When orthorhombic PdSnS2 [Imma] is calculated with PBEsol, the unit cell volume is 334.6 Å³ and the number of atoms in the cell is 16.